Simulation summary

DFT-r2SCAN run on tetragonal Ti2ZrScAs2 (I4mm, no. 107) finished: width of the photon-energy interval showing hyperbolic behaviour = 0.00 eV, CIE 1976 a,b chroma = 5, lightness L* = 76.2, CIELAB red–green component = 0.00, color coordinate b* = 5, minimum principal-axis plasma energy ħω_p,min = 1.71 eV
r²SCAN+rVV10 run on trigonal Bi2Y3Te (P-3m1, no. 164) finished: width of the photon-energy interval showing hyperbolic behaviour = 0.00 eV, CIE 1976 a,b chroma = 3, lightness L* = 68, CIELAB red–green component = -3, color coordinate b* = 0.0, minimum principal-axis plasma energy ħω_p,min = 3.34 eV
r²SCAN+rVV10 run on Y4BiMgSe4 (I4/m) finished: width of the photon-energy interval showing hyperbolic behaviour = 0.00 eV, CIE 1976 a,b chroma = 14, lightness L* = 50, CIELAB red–green component = 6, color coordinate b* = -13, minimum principal-axis plasma energy ħω_p,min = 3.34 eV
DFT-r2SCAN run on Ni3ZnN (Pm-3m) finished: width of the photon-energy interval showing hyperbolic behaviour = 0.00 eV, CIE 1976 a,b chroma = 11, lightness L* = 68, CIELAB red–green component = 6, color coordinate b* = 9, minimum principal-axis plasma energy ħω_p,min = 3.73 eV
DFT-r2SCAN run on rhombohedral silicon telluride (Si2Te3) (R-3m, no. 166) finished: width of the photon-energy interval showing hyperbolic behaviour = 0.15 eV, CIE 1976 a,b chroma = 3, lightness L* = 75, CIELAB red–green component = 0.00, color coordinate b* = -3, minimum principal-axis plasma energy ħω_p,min = 3.12 eV
DFT-r2SCAN run on hexagonal Ni2SrGe (P63/mmc, no. 194) finished: width of the photon-energy interval showing hyperbolic behaviour = 0.88 eV, CIE 1976 a,b chroma = 4, lightness L* = 72.4, CIELAB red–green component = 2, color coordinate b* = -3, minimum principal-axis plasma energy ħω_p,min = 1.62 eV
DFT-r2SCAN run on tetragonal Ag2Pd5Th (I4/mmm, no. 139) finished: width of the photon-energy interval showing hyperbolic behaviour = 0.00 eV, CIE 1976 a,b chroma = 0.4, lightness L* = 78, CIELAB red–green component = 0.00, color coordinate b* = 0.0, minimum principal-axis plasma energy ħω_p,min = 2.58 eV
DFT-r2SCAN run on ZrTaC2 (R-3m) finished: width of the photon-energy interval showing hyperbolic behaviour = 0.00 eV, CIE 1976 a,b chroma = 11, lightness L* = 58, CIELAB red–green component = 5, color coordinate b* = -10, minimum principal-axis plasma energy ħω_p,min = 6.08 eV
DFT-r2SCAN run on YRhGe2 (Cmcm) finished: width of the photon-energy interval showing hyperbolic behaviour = 0.00 eV, CIE 1976 a,b chroma = 8, lightness L* = 75, CIELAB red–green component = 1, color coordinate b* = 8, minimum principal-axis plasma energy ħω_p,min = 3.09 eV